Simulation summary

Compound & Symmetry & Theory & Result \\
\hline
SiO$_2$ & C222$_1$, no. 20 & r2SCAN meta-GGA & spontaneous polarization 0.0 μC cm⁻² \\
Ti$_2$Zn$_2$SrO$_7$ & Imm2, no. 44 & r2SCAN meta-GGA & spontaneous polarization 98.7 μC cm⁻²; ferroelectric switching barrier (upper bound) 23.3 meV per atom; upper bound to the double-well depth of the polar distortion 20.4 meV per atom; upper bound on the theoretical polarization switching field 13.6 MV/cm; energy of the nonpolar reference structure relative to the polar phase 20.4 meV per atom \\
anti-Ruddlesden-Popper Sr4Sb2O & I4/mmm & r2SCAN+rVV10 & spontaneous polarization 0.0 μC cm⁻² \\
HfZnSr$_2$S$_5$ & Cmc2$_1$, no. 36 & r2SCAN meta-GGA & spontaneous polarization 28.1 μC cm⁻²; ferroelectric switching barrier (upper bound) 68.8 meV per atom; upper bound to the double-well depth of the polar distortion 68.8 meV per atom; upper bound on the theoretical polarization switching field 33.0 MV/cm; energy of the nonpolar reference structure relative to the polar phase 68.8 meV per atom \\